First-principles data

| Crystal | Symmetry | Case | Method | Result | experiment |
|---|---|---|---|---|---|
| RbLiSeO4 | F-43m | - | HSE06+BSE | binding energy of the first direct exciton 2.591 eV; spectral position of the lowest-energy bright exciton 4.984 eV; n at 589 nm including e–h interaction 1.593 | - |
| K2BrCl | P4/mmm, #123 | superlattice with a 1 + 1 repeat | G0W0+BSE | binding energy of the first direct exciton 0.983 eV; spectral position of the lowest-energy bright exciton 6.837 eV; n at 589 nm including e–h interaction 1.619 | - |
| alpha-calcium fluoride | - | starting from the CaF2 prototype | HSE06+BSE | binding energy of the first direct exciton 1.413 eV; spectral position of the lowest-energy bright exciton 8.185 eV; n at 589 nm including e–h interaction 1.579 | exciton binding energy = 1 eV (single crystal, from exciton peak to conduction band bottom, spectra accuracy about 0.6 eV, X-ray emission/quantum yield spectra), refractive index = 1.4 (approximate) |
| bismuth oxyfluoride | R-3m, #166 | under +3% shear between [1-100] and [0001] | HSE06+BSE | binding energy of the first direct exciton 0.424 eV; n at 589 nm including e–h interaction 2.341 | unstrained BiOF (zavaritskite, P4/nmm): refractive index = 2.213 (at 589 nm) |
| bcc argon | Im-3m, #229 | - | G0W0+BSE | binding energy of the first direct exciton 2.567 eV; spectral position of the lowest-energy bright exciton 10.84 eV; n at 589 nm including e–h interaction 1.307 | Ar (solid, Fm-3m): exciton binding energy = 2.1 eV (single crystal, n=1 Frenkel exciton), refractive index = 1.29 (20 K) |
| C3H5N9 | P-1, #2 | biaxially strained by -1.5% in the (001) plane | G0W0+BSE | binding energy of the first direct exciton 1.536 eV; spectral position of the lowest-energy bright exciton 5.762 eV; n at 589 nm including e–h interaction 1.655 | - |
| Ca2SeTe | R3m | - | HSE06+BSE | binding energy of the first direct exciton 0.380 eV; spectral position of the lowest-energy bright exciton 2.815 eV; n at 589 nm including e–h interaction 2.780 | - |
| yttrium niobate | I41/amd, #141 | under +3% shear between [100] and [001] | HSE06+BSE | binding energy of the first direct exciton 0.829 eV; spectral position of the lowest-energy bright exciton 5.030 eV; n at 589 nm including e–h interaction 2.054 | - |